Calculated properties

Formula; Space group; Theory; Result
Ac3Mg2VO9; No. 164; DFT-r2SCAN; "electric field gradient V_zz at Mg 0.121 ×10²¹ V/m²; Mg quadrupolar asymmetry parameter η_Q 0.00; absolute value of the nuclear quadrupole coupling constant of magnesium 0.581 MHz; highest nuclear quadrupole resonance frequency of magnesium 0.174 MHz; electric field gradient V_zz at V 0.50 ×10²¹ V/m²; V quadrupolar asymmetry parameter η_Q 0.00"
titanium(IV) selenide (TiSe2); No. 166; r2SCAN+rVV10; "electric field gradient V_zz at Ti -2.29 ×10²¹ V/m²; Ti quadrupolar asymmetry parameter η_Q 0.00; absolute value of the nuclear quadrupole coupling constant of titanium 13.7 MHz; highest nuclear quadrupole resonance frequency of titanium 2.93 MHz; electric field gradient V_zz at Se -4.43 ×10²¹ V/m²; Se quadrupolar asymmetry parameter η_Q 0.00"
Sr2MgAg2; No. 127; DFT-r2SCAN; "electric field gradient V_zz at Sr -2.09 ×10²¹ V/m²; Sr quadrupolar asymmetry parameter η_Q 0.80; absolute value of the nuclear quadrupole coupling constant of strontium 15.4 MHz; highest nuclear quadrupole resonance frequency of strontium 2.43 MHz; electric field gradient V_zz at Mg 0.72 ×10²¹ V/m²; Mg quadrupolar asymmetry parameter η_Q 0.00"
GaCr5Se8; C2/m; DFT-r2SCAN; "electric field gradient V_zz at Ga 2.32 ×10²¹ V/m²; Ga quadrupolar asymmetry parameter η_Q 0.89; absolute value of the nuclear quadrupole coupling constant of gallium 9.57 MHz; highest nuclear quadrupole resonance frequency of gallium 5.39 MHz"
Y3Mg3Rh2Ir; No. 189; DFT-r2SCAN; "electric field gradient V_zz at Y -1.04 ×10²¹ V/m²; Y quadrupolar asymmetry parameter η_Q 0.32; electric field gradient V_zz at Mg 0.79 ×10²¹ V/m²; Mg quadrupolar asymmetry parameter η_Q 0.80; absolute value of the nuclear quadrupole coupling constant of magnesium 3.81 MHz; highest nuclear quadrupole resonance frequency of magnesium 1.04 MHz"
hexagonal potassium hexafluorochromate(IV); -; r2SCAN+U; "electric field gradient V_zz at Cr 11.2 ×10²¹ V/m²; Cr quadrupolar asymmetry parameter η_Q 0.00; absolute value of the nuclear quadrupole coupling constant of chromium 40.7 MHz; highest nuclear quadrupole resonance frequency of chromium 20.4 MHz"
MgPt5; No. 65; DFT-r2SCAN; "electric field gradient V_zz at Mg 0.39 ×10²¹ V/m²; Mg quadrupolar asymmetry parameter η_Q 0.01; absolute value of the nuclear quadrupole coupling constant of magnesium 1.86 MHz; highest nuclear quadrupole resonance frequency of magnesium 0.558 MHz"
Hf4GaSiC2; No. 187; DFT-r2SCAN; "electric field gradient V_zz at C 0.22 ×10²¹ V/m²; C quadrupolar asymmetry parameter η_Q 0.00"
SrCaNi2As2; P-3m1; DFT-r2SCAN; "electric field gradient V_zz at As -0.41 ×10²¹ V/m²; As quadrupolar asymmetry parameter η_Q 0.00; absolute value of the nuclear quadrupole coupling constant of arsenic 3.11 MHz; highest nuclear quadrupole resonance frequency of arsenic 1.55 MHz"
MoRh2Zn2; No. 65; DFT-r2SCAN; "electric field gradient V_zz at Mo 1.95 ×10²¹ V/m²; Mo quadrupolar asymmetry parameter η_Q 0.65; absolute value of the nuclear quadrupole coupling constant of molybdenum 1.04 MHz; highest nuclear quadrupole resonance frequency of molybdenum 0.291 MHz; electric field gradient V_zz at Rh 4.03 ×10²¹ V/m²; Rh quadrupolar asymmetry parameter η_Q 0.29"
TiWP; No. 189; DFT-r2SCAN; "electric field gradient V_zz at Ti -3.63 ×10²¹ V/m²; Ti quadrupolar asymmetry parameter η_Q 0.97; absolute value of the nuclear quadrupole coupling constant of titanium 21.7 MHz; highest nuclear quadrupole resonance frequency of titanium 4.18 MHz; electric field gradient V_zz at W 9.12 ×10²¹ V/m²; W quadrupolar asymmetry parameter η_Q 0.34"
Ca2ZnRhO5; Cmc21; DFT-r2SCAN; "electric field gradient V_zz at Zn 6.25 ×10²¹ V/m²; Zn quadrupolar asymmetry parameter η_Q 0.08; absolute value of the nuclear quadrupole coupling constant of zinc 18.5 MHz; highest nuclear quadrupole resonance frequency of zinc 5.53 MHz; electric field gradient V_zz at Rh 2.63 ×10²¹ V/m²; Rh quadrupolar asymmetry parameter η_Q 0.31"
CaScTiPt2; No. 119; DFT-r2SCAN; "electric field gradient V_zz at Ca 1.83 ×10²¹ V/m²; Ca quadrupolar asymmetry parameter η_Q 0.00; absolute value of the nuclear quadrupole coupling constant of calcium 1.80 MHz; highest nuclear quadrupole resonance frequency of calcium 0.386 MHz; electric field gradient V_zz at Sc 3.67 ×10²¹ V/m²; Sc quadrupolar asymmetry parameter η_Q 0.00"
Na2CeCoF8; No. 10; r2SCAN+U; "electric field gradient V_zz at Na 0.59 ×10²¹ V/m²; Na quadrupolar asymmetry parameter η_Q 0.83; absolute value of the nuclear quadrupole coupling constant of sodium 1.48 MHz; highest nuclear quadrupole resonance frequency of sodium 0.819 MHz; electric field gradient V_zz at Co 4.68 ×10²¹ V/m²; Co quadrupolar asymmetry parameter η_Q 0.75"
LiY6In5; No. 65; DFT-r2SCAN; electric field gradient V_zz at Li 0.02 ×10²¹ V/m²
Nb5W2; No. 139; DFT-r2SCAN; "electric field gradient V_zz at W -5.56 ×10²¹ V/m²; W quadrupolar asymmetry parameter η_Q 0.00"